Na2TlTbCl6 in R3 | r2SCAN+rVV10 | electron density of states mass: 6.7 m_e | effective density of conduction states at 300 K: 4.4e+20 per cm³ | distance to the next conduction band: 0.04 eV | hole mass: 4.3 m_e | hole density of states mass: 5.0 m_e | effective density of valence states at 300 K: 2.8e+20 per cm³
Ba2PbYbO6 in P-1 | r2SCAN | electron density of states mass: 2.7 m_e | effective density of conduction states at 300 K: 1.1e+20 per cm³ | distance to the next conduction band of its spin: 0.16 eV | hole mass: 3.1 m_e | hole density of states mass: 3.5 m_e | effective density of valence states at 300 K: 1.6e+20 per cm³
LiLa2CuO2S2 in P-4m2 | r2SCAN | electron density of states mass: 1.2 m_e | effective density of conduction states at 300 K: 3.3e+19 per cm³ | distance to the next conduction band: 0.16 eV | hole mass: 1.3 m_e | hole density of states mass: 2.8 m_e | effective density of valence states at 300 K: 1.2e+20 per cm³
K3NaZn2Ge2 in Pm | r2SCAN | electron density of states mass: 0.94 m_e | effective density of conduction states at 300 K: 2.3e+19 per cm³ | distance to the next conduction band: 0.37 eV | hole mass: 1.0 m_e | hole density of states mass: 1.3 m_e | effective density of valence states at 300 K: 3.6e+19 per cm³
CsTlCo2Cl8 in P-1 | r2SCAN+U+rVV10 | electron density of states mass: 17 m_e | effective density of conduction states at 300 K: 1.7e+21 per cm³ | distance to the next conduction band of its spin: 0.00 eV | hole mass: 8.7 m_e | hole density of states mass: 8.4 m_e | effective density of valence states at 300 K: 6.1e+20 per cm³
Cr2OCl2 in Fddd | r2SCAN+U | electron density of states mass: 6.3 m_e | effective density of conduction states at 300 K: 4e+20 per cm³ | distance to the next conduction band of its spin: 0.00 eV | hole mass: 2.7 m_e | hole density of states mass: 2.6 m_e | effective density of valence states at 300 K: 1e+20 per cm³
Rb3LaAc2Te6 in C2/m | r2SCAN+rVV10 | electron density of states mass: 1.3 m_e | effective density of conduction states at 300 K: 3.8e+19 per cm³ | distance to the next conduction band: 0.18 eV | hole mass: 0.87 m_e | hole density of states mass: 1.6 m_e | effective density of valence states at 300 K: 4.8e+19 per cm³
C4H16ClN8NpO6 in C2/c | r2SCAN+rVV10 | electron density of states mass: 26 m_e | effective density of conduction states at 300 K: 3.4e+21 per cm³ | distance to the next conduction band of its spin: 0.00 eV | distance to the conduction bottom of the other spin: 0.18 eV | hole density of states mass: 32 m_e | effective density of valence states at 300 K: 4.6e+21 per cm³
Y4GeO8 in Pnma | r2SCAN | electron density of states mass: 0.54 m_e | effective density of conduction states at 300 K: 1e+19 per cm³ | distance to the next conduction band: 0.16 eV | hole mass: 1.9 m_e | hole density of states mass: 7.0 m_e | effective density of valence states at 300 K: 4.7e+20 per cm³
BiNiPuO6 in P-31c | r2SCAN+U | electron density of states mass: 2.7 m_e | effective density of conduction states at 300 K: 1.1e+20 per cm³ | distance to the next conduction band of its spin: 0.11 eV | hole mass: 2.3 m_e | hole density of states mass: 4.4 m_e | effective density of valence states at 300 K: 2.3e+20 per cm³
C5H6OS2 in P21/c | r2SCAN+rVV10 | electron density of states mass: 4.8 m_e | effective density of conduction states at 300 K: 2.6e+20 per cm³ | distance to the next conduction band: 0.00 eV | hole mass: 12 m_e | hole density of states mass: 11 m_e | effective density of valence states at 300 K: 9.4e+20 per cm³
AgMnO2 in C2/m | r2SCAN+U | electron density of states mass: 1.6 m_e | effective density of conduction states at 300 K: 5.1e+19 per cm³ | distance to the next conduction band of its spin: 1.12 eV | hole mass: 2.4 m_e | hole density of states mass: 4.1 m_e | effective density of valence states at 300 K: 2.1e+20 per cm³